Computed values

HfZrCl8 (P2) was studied in MACE-MPA-0+D3(BJ) (machine-learned potential), where its unit cell volume equals 280.9 Å³, its number of formula units Z equals 1 and its volume per atom equals 28.09 Å³.
Within DFT (r2SCAN), Ga2AlSb3 (P3m1, no. 156) is found to have a unit cell volume (Z = 2) of 348.5 Å³.
Within DFT (r2SCAN), Hf3Cu4Si2 (P-62m, no. 189) is found to have a unit cell volume (Z = 1) of 134.5 Å³.
ZrNiSi2 (Pmn2_1, no. 31) was studied in SevenNet-l3i5 (machine-learned potential), where its unit cell volume (Z = 2) equals 117.0 Å³.
Cu2CoAl (P-3m1) was studied in PET-OMat-S (machine-learned potential), where its unit cell volume equals 49.60 Å³ and its number of atoms in the cell equals 4.
Within MACE-MPA-0 (machine-learned potential), FeCuB2 (Imm2, no. 44) is found to have a unit cell volume (Z = 2) of 74.91 Å³ and a volume per atom of 9.364 Å³.
Within DFT (PBEsol), sinoite (disilicon dinitride oxide) is found to have a unit cell volume of 240.0 Å³, a number of formula units Z of 4 and a volume per atom of 12.00 Å³.
Within MACE-MPA-0 (machine-learned potential), Ni2AgIn (P-6m2, no. 187) is found to have a unit cell volume (Z = 3) of 199.9 Å³ and a volume per atom of 16.66 Å³.
Within DFT (PBEsol), SrTiO3 (P4mm) is found to have a unit cell volume (Z = 1) of 58.81 Å³.
MgPtNiAl (F-43m) was studied in HISS, where its unit cell volume equals 218.7 Å³ and its number of formula units Z equals 4.
Fe6ZnSi (P4/mmm, no. 123) was studied in DFT (PBEsol) (remark: doubtful: it relaxed to a cell whose proportions differ from the given one's by over 8%), where its unit cell volume (8 atoms) equals 87.88 Å³.
Within r2SCAN+rVV10, C11H17CdCl2N3 (P-1, no. 2) is found to have a unit cell volume of 677.3 Å³ and a number of atoms in the cell of 68.